Computed values

Formula; Space group; Theory; Result
intermetallic LuSc₃FeCo₃; R3̄m; r2SCAN; "density 6.86 g/cm³; energy above competing phases 109 meV/atom; cohesive energy 4.55 eV/atom; states at Fermi level 0.73 per eV per atom"
rubidium palladium carbide Rb₂PdC₄; P3̄m1; r2SCAN+rVV10; "density 2.87 g/cm³; energy above competing phases 263 meV/atom; cohesive energy 5.05 eV/atom"
intermetallic ScPtZn; Pnma; r2SCAN+rVV10; "density 9.93 g/cm³; energy above competing phases 26 meV/atom; cohesive energy 4.98 eV/atom; states at Fermi level 0.43 per eV per atom"
intermetallic MnFe₂Co; Fm3̄m; r2SCAN; "density 7.76 g/cm³; cohesive energy 4.28 eV/atom; states at Fermi level 0.93 per eV per atom"